| crystal | space group | theory | result |
|---|---|---|---|
| NaCuHgSnTe4 | I-4 | SevenNet-0 (machine-learned potential) | elastic constant C44 9.58 GPa; Poisson's ratio (Voigt–Reuss–Hill average) 0.391; aggregate compressional wave velocity VP 2.661 km/s; polycrystalline transverse sound velocity 1.127 km/s; Debye temperature from elastic wave velocities 115.9 K |
| V2CoRh | P4/mmm | r2SCAN+SOC | Co orbital magnetic moment (spin quantization axis along c) 0.050 Bohr magnetons; Rh orbital magnetic moment (spin quantization axis along c) 0.005 Bohr magnetons; mL(Co) with spins along the a direction 0.043 Bohr magnetons |